First-principles data

r²SCAN+U gives the aluminum chromium oxide Al<sub>3</sub>CrO<sub>6</sub> (Pc) a S<sub>vib</sub>(50 K) of 1 J/(mol K), a S<sub>vib</sub>(100 K) of 11 J/(mol K), a S<sub>vib</sub>(200 K) of 56 J/(mol K), a S<sub>vib</sub>(298 K) of 110 J/(mol K), a S<sub>vib</sub>(600 K) of 247 J/(mol K) and a S<sub>vib</sub>(1000 K) of 365 J/(mol K). r²SCAN+rVV10 gives rock-salt PuAs a distance to the convex hull of 0.0 meV atom⁻¹, an E<sub>coh</sub> of 4.75 eV atom⁻¹, a density of states at the Fermi energy of 0.19 per eV per atom, a bare electronic specific heat coefficient γ of 0.88 mJ/(mol K²), a calculated density of 10.19 g/cm3 and a spin-orbit-corrected formation energy per atom of -1.361 eV atom⁻¹. Experimentally, PuAs (Fm-3m) has a density of 10.39 g/cm³ (fcc). r²SCAN gives intermetallic SrCdGa<sub>3</sub> (I-4m2) a distance to the convex hull of 13 meV atom⁻¹, an E<sub>coh</sub> of 2.71 eV atom⁻¹, a density of states at the Fermi energy of 0.23 per eV per atom, a bare electronic specific heat coefficient γ of 2.70 mJ/(mol K²) and a calculated density of 6.15 g/cm3. r²SCAN predicts that intermetallic Mg<sub>4</sub>Zn<sub>5</sub> (I4/mmm) has a distance to the convex hull of 112 meV atom⁻¹, an E<sub>coh</sub> of 1.60 eV atom⁻¹, a density of states at the Fermi energy of 0.29 per eV per atom, a bare electronic specific heat coefficient γ of 6.12 mJ/(mol K²) and a calculated density of 4.53 g/cm3. r²SCAN+U gives La2NiPtO6 (P21/c) a S<sub>vib</sub>(50 K) of 17 J/(mol K), a S<sub>vib</sub>(100 K) of 60 J/(mol K), a S<sub>vib</sub>(200 K) of 150 J/(mol K), a S<sub>vib</sub>(298 K) of 224 J/(mol K), a S<sub>vib</sub>(600 K) of 379 J/(mol K) and a S<sub>vib</sub>(1000 K) of 501 J/(mol K). r²SCAN gives intermetallic Sc<sub>4</sub>Zn<sub>2</sub>GaAl (R-3m) a distance to the convex hull of 0.0 meV atom⁻¹, an E<sub>coh</sub> of 3.69 eV atom⁻¹, a density of states at the Fermi energy of 0.61 per eV per atom, a bare electronic specific heat coefficient γ of 11.52 mJ/(mol K²) and a calculated density of 4.52 g/cm3. r²SCAN gives intermetallic ScTi<sub>2</sub>Mn<sub>9</sub> (R-3m) an E<sub>coh</sub> of 3.56 eV atom⁻¹, a density of states at the Fermi energy of 0.50 per eV per atom, a bare electronic specific heat coefficient γ of 14.3 mJ/(mol K²) and a calculated density of 5.85 g/cm3. r²SCAN predicts that the titanium mercury cadmium nitride Ti<sub>4</sub>HgCdN<sub>2</sub> (P-6m2) has a distance to the convex hull of 0.0 meV atom⁻¹, an E<sub>coh</sub> of 4.86 eV atom⁻¹, a density of states at the Fermi energy of 0.47 per eV per atom, a bare electronic specific heat coefficient γ of 8.88 mJ/(mol K²), a calculated density of 7.77 g/cm3 and a spin-orbit-corrected formation energy per atom of -1.140 eV atom⁻¹. harmonic phonons (r²SCAN+U, with PBEsol+U's Born charges) predicts that double perovskite Ba<sub>2</sub>MnMoO<sub>6</sub> (Fm-3m) has a high-to-low edge ratio of the lowest vibrational band gap in r2SCAN with a Hubbard U correction (1 if no gap exists) of 1.18, a zero-point energy (r2SCAN+U) of 53.8 meV atom⁻¹, a r2SCAN+U vibrational entropy S<sub>vib</sub> at 298 K of 248 J/(mol K), a vibrational heat capacity C<sub>v</sub> at 298 K from r2SCAN+U harmonic phonons of 206 J/(mol K) and an octahedral tilt frequency ω<sub>tilt</sub> (r2SCAN+U, negative if imaginary) of 89 cm-1. r²SCAN predicts that the nickel aluminum antimonide Ni<sub>8</sub>Al<sub>2</sub>Sb (C2/m) has a distance to the convex hull of 82 meV atom⁻¹, an E<sub>coh</sub> of 4.54 eV atom⁻¹, a density of states at the Fermi energy of 0.79 per eV per atom, a bare electronic specific heat coefficient γ of 20.6 mJ/(mol K²), a calculated density of 8.34 g/cm3 and a spin-orbit-corrected formation energy per atom of -0.272 eV atom⁻¹. r²SCAN gives MnPd6Au2 (C2/m) a distance to the convex hull of 3 meV atom⁻¹, an E<sub>coh</sub> of 4.07 eV atom⁻¹, a density of states at the Fermi energy of 0.64 per eV per atom, a bare electronic specific heat coefficient γ of 13.59 mJ/(mol K²), a calculated density of 12.97 g/cm3 and a spin-orbit-corrected formation energy per atom of -0.224 eV atom⁻¹. r²SCAN gives intermetallic Zr<sub>2</sub>Pd<sub>2</sub>In (P4/mbm) a distance to the convex hull of 9 meV atom⁻¹, an E<sub>coh</sub> of 5.11 eV atom⁻¹, a density of states at the Fermi energy of 0.54 per eV per atom, a bare electronic specific heat coefficient γ of 6.30 mJ/(mol K²) and a calculated density of 8.77 g/cm3. r²SCAN gives Ba2CuTeO6 (P-1) a constant-volume heat capacity at 50 K of 49 J/(mol K), a constant-volume heat capacity at 100 K of 104 J/(mol K), a constant-volume heat capacity at 200 K of 170 J/(mol K), a constant-volume heat capacity at 298 K of 203 J/(mol K), a constant-volume heat capacity at 600 K of 235 J/(mol K) and a constant-volume heat capacity at 1000 K of 244 J/(mol K). PBEsol+DMFT predicts that intermetallic MgScIrNi (F-43m) has a coefficient of the T-linear term in the electronic heat capacity of 3.332 mJ/(mol K²). PBEsol+DMFT gives Ta<sub>4</sub>TiC<sub>2</sub>N<sub>3</sub> (P3m1) a coefficient of the T-linear term in the electronic heat capacity of 15.60 mJ/(mol K²). r²SCAN predicts that the lithium platinum silicide Li<sub>2</sub>PtSi<sub>3</sub> (P6<sub>3</sub>/mmc) has a distance to the convex hull of 0.0 meV atom⁻¹, an E<sub>coh</sub> of 4.33 eV atom⁻¹, a density of states at the Fermi energy of 0.03 per eV per atom, a bare electronic specific heat coefficient γ of 0.48 mJ/(mol K²), a calculated density of 5.64 g/cm3 and a spin-orbit-corrected formation energy per atom of -0.522 eV atom⁻¹. r²SCAN gives the zirconium aluminum carbide Zr<sub>2</sub>Al<sub>4</sub>C<sub>5</sub> (R-3m) a distance to the convex hull of 29 meV atom⁻¹, an E<sub>coh</sub> of 6.31 eV atom⁻¹, a density of states at the Fermi energy of 0.17 per eV per atom, a bare electronic specific heat coefficient γ of 4.5 mJ/(mol K²) and a calculated density of 4.40 g/cm3. r²SCAN gives intermetallic MgRhCuIn (F-43m) a distance to the convex hull of 61 meV atom⁻¹, an E<sub>coh</sub> of 3.69 eV atom⁻¹, a density of states at the Fermi energy of 0.41 per eV per atom, a bare electronic specific heat coefficient γ of 3.92 mJ/(mol K²) and a calculated density of 8.10 g/cm3. a learned potential, harmonic, on a structure that the potential relaxed and DFT didn't predicts that Na<sub>3</sub>C<sub>4</sub>S (Immm) has an upper-to-lower edge frequency ratio of the lowest phonon band gap (machine-learning potential, 1 if no gap) of 1, a ZPE (MLIP) of 93.2 meV atom⁻¹ and a MLIP vibrational entropy S<sub>vib</sub> at 298 K of 164.0 J/(mol K). r²SCAN gives Gd2NCl3 (Pbcn) a constant-volume heat capacity at 50 K of 45.6 J/(mol K), a constant-volume heat capacity at 100 K of 89.4 J/(mol K), a constant-volume heat capacity at 200 K of 123.0 J/(mol K), a constant-volume heat capacity at 298 K of 135.0 J/(mol K), a constant-volume heat capacity at 600 K of 145.8 J/(mol K) and a constant-volume heat capacity at 1000 K of 148.2 J/(mol K). r²SCAN+U predicts that the magnesium vanadium oxide MgV<sub>2</sub>O<sub>5</sub> (Cmcm) has a constant-volume heat capacity at 50 K of 16.8 J/(mol K), a constant-volume heat capacity at 100 K of 52.0 J/(mol K), a constant-volume heat capacity at 200 K of 111.2 J/(mol K), a constant-volume heat capacity at 298 K of 144.0 J/(mol K), a constant-volume heat capacity at 600 K of 180.8 J/(mol K) and a constant-volume heat capacity at 1000 K of 192.0 J/(mol K). PET-OMAD-S (machine-learned potential) gives MgGa2GeN4 (I-42m) a minimum optical phonon frequency ω<sub>min</sub> at the Γ point (imaginary modes negative) of 197.9 cm-1, a linear CTE α<sub>avg</sub> (300 K) of 3.711 ppm/K, a Grüneisen parameter at 300 K of 0.730, a heat capacity at constant pressure (300 K) of 141.68 J/(mol K) and an entropy at 298.15 K of 127.52 J/(mol K). PBEsol+DMFT predicts that the (10-10) surface of Ni3Sn (P63/mmc) (4.5 Å film) has a coefficient of the T-linear term in the electronic heat capacity of 18.456 mJ/(mol K²). r²SCAN+rVV10, harmonic predicts that the lanthanum zinc telluride La<sub>4</sub>ZnTe<sub>3</sub> (Pm-3m) (element: Zn) has an upper edge divided by lower edge of the lowest-frequency gap in the r2SCAN phonon spectrum (set to 1 without a gap) of 1, a zero-point energy (r2SCAN) of 18.9 meV atom⁻¹, a r2SCAN phonon entropy S<sub>ph</sub>(298 K) of 359.2 J/(mol K), a r2SCAN Zn-projected mean phonon frequency ⟨ω⟩ of 102 cm-1, a Zn-sublattice mean force constant at the r2SCAN level of 41 N/m and a single-axis r.m.s. atomic displacement √⟨u²⟩ of Zn at T = 0 K (r2SCAN with van der Waals correction) of 0.0521 Å.